formula	symmetry	theory	result
Y5In2Bi	I4/mcm	r²SCAN	plasma energy ħω_p 1.83 eV; Fermi velocity v_F (rms) 2.31 ×10⁵ m/s; bulk resistivity × electron mean free path 38.6 ×10⁻¹⁶ Ω m²; min. plasma freq. 1.65 eV; largest principal plasma frequency 1.91 eV; resistivity–mean free path product along the best axis 35.7 ×10⁻¹⁶ Ω m²
BaNiPu₂N₄	Cmcm	r²SCAN	plasma energy ħω_p 1.08 eV; Fermi velocity v_F (rms) 1.41 ×10⁵ m/s; bulk resistivity × electron mean free path 65.7 ×10⁻¹⁶ Ω m²; min. plasma freq. 0.44 eV; largest principal plasma frequency 1.58 eV; resistivity–mean free path product along the best axis 32.9 ×10⁻¹⁶ Ω m²
HfFeRuAl	F-43m	r²SCAN	plasma energy ħω_p 1.45 eV; Fermi velocity v_F (rms) 2.53 ×10⁵ m/s; bulk resistivity × electron mean free path 76.4 ×10⁻¹⁶ Ω m²
LaCu₃In₂	Cmmm	r²SCAN	plasma energy ħω_p 4.87 eV; Fermi velocity v_F (rms) 6.44 ×10⁵ m/s; bulk resistivity × electron mean free path 14.0 ×10⁻¹⁶ Ω m²; min. plasma freq. 4.41 eV; largest principal plasma frequency 5.40 eV; resistivity–mean free path product along the best axis 11.4 ×10⁻¹⁶ Ω m²
Zr₂SbS	R3m	r²SCAN	plasma energy ħω_p 4.57 eV; Fermi velocity v_F (rms) 5.30 ×10⁵ m/s; bulk resistivity × electron mean free path 13.3 ×10⁻¹⁶ Ω m²; min. plasma freq. 4.54 eV; largest principal plasma frequency 4.63 eV; resistivity–mean free path product along the best axis 12.9 ×10⁻¹⁶ Ω m²
ScCoPdIn	F4̄3m	r²SCAN	plasma energy ħω_p 3.97 eV; Fermi velocity v_F (rms) 5.47 ×10⁵ m/s; bulk resistivity × electron mean free path 17.6 ×10⁻¹⁶ Ω m²
Ag₆CrF₁₂	R3̄	r²SCAN	plasma energy ħω_p 0.51 eV; Fermi velocity v_F (rms) 0.82 ×10⁵ m/s; bulk resistivity × electron mean free path 165 ×10⁻¹⁶ Ω m²; min. plasma freq. 0.32 eV; largest principal plasma frequency 0.59 eV; resistivity–mean free path product along the best axis 128 ×10⁻¹⁶ Ω m²
Sr₃Ni₂Sb₄	C2/m	r2SCAN+rVV10	plasma energy ħω_p 1.34 eV; Fermi velocity v_F (rms) 2.67 ×10⁵ m/s; bulk resistivity × electron mean free path 83.1 ×10⁻¹⁶ Ω m²; min. plasma freq. 0.84 eV; largest principal plasma frequency 1.58 eV; resistivity–mean free path product along the best axis 62.7 ×10⁻¹⁶ Ω m²
GaRhO₄	P2₁/c	r²SCAN	plasma energy ħω_p 0.90 eV; Fermi velocity v_F (rms) 1.82 ×10⁵ m/s; bulk resistivity × electron mean free path 120 ×10⁻¹⁶ Ω m²; min. plasma freq. 0.50 eV; largest principal plasma frequency 1.17 eV; resistivity–mean free path product along the best axis 77.9 ×10⁻¹⁶ Ω m²
Hf2MnAl3	R-3m	r²SCAN	plasma energy ħω_p 2.24 eV; Fermi velocity v_F (rms) 2.15 ×10⁵ m/s; bulk resistivity × electron mean free path 23.6 ×10⁻¹⁶ Ω m²; min. plasma freq. 1.89 eV; largest principal plasma frequency 2.80 eV; resistivity–mean free path product along the best axis 16.2 ×10⁻¹⁶ Ω m²
Rb₄PuO₄	C2/m	r2SCAN+rVV10	plasma energy ħω_p 1.37 eV; Fermi velocity v_F (rms) 4.65 ×10⁵ m/s; bulk resistivity × electron mean free path 123 ×10⁻¹⁶ Ω m²; min. plasma freq. 0.03 eV; largest principal plasma frequency 2.19 eV; resistivity–mean free path product along the best axis 48.4 ×10⁻¹⁶ Ω m²
V₃Ni₄Ga₂	P3̄m1	r²SCAN	plasma energy ħω_p 1.69 eV; Fermi velocity v_F (rms) 1.75 ×10⁵ m/s; bulk resistivity × electron mean free path 32.3 ×10⁻¹⁶ Ω m²; min. plasma freq. 1.23 eV; largest principal plasma frequency 1.87 eV; resistivity–mean free path product along the best axis 26.5 ×10⁻¹⁶ Ω m²